Computed values

[r²SCAN] Zr₂Ti₄Zn₃N₃ [#15]: net spin moment = 0.1 μB per atom
[r²SCAN] ZrCo₄Pd [#216]: net spin moment = 1.1 μB per atom
[r²SCAN] Gd₃AgSnS₇ [#173]: net spin moment = 0.6 μB per atom
[r2SCAN+U] YCrO₃ [#167]: net spin moment = 0.0 μB per atom